DFT results

With HSE06, we obtain for Cd₅Hg₂STe₆ (Cm) (+1.2% biaxial strain in the (001) plane) a maximum first-shell bond length around tellurium of 2.891 Å and a (001) out-of-plane strain of -1.358 %.